## ZrTi3Ta16N24 (P312)
DFT-r2SCAN results
magnetic moment per formula unit: 0.00 μB

## Mn3Cr2O8 (C2/m, No. 12)
DFT-r2SCAN results
total magnetic moment per formula unit: 11.00 μ_B

## TiMn2Al (P4/mmm, No. 123)
PBEsol+SOC results
remark: other calculations of this phase find no net moment
total magnetic moment per formula unit: 2.92 μ_B

## ScMn2 (Fd-3m)
HISS results
remark: doubtful; other calculations of this phase find no net moment
total magnetic moment: 7.49 μB per formula unit

## RhAsSe (Pca21)
r2SCAN+rVV10 results
total magnetic moment per formula unit: 0.00 μB

## double perovskite La2CoTiO6
DFT-PBE results
net moment: 0.00 μB/formula unit

## RhAu3Sb2 (Pm, No. 6)
r2SCAN+rVV10 results
total spin moment per formula unit: 0.00 μB

## GdPt5 (F-43m, No. 216)
DFT-r2SCAN results
remark: the magnetic order is undecided
total spin moment: 7.12 μB/formula unit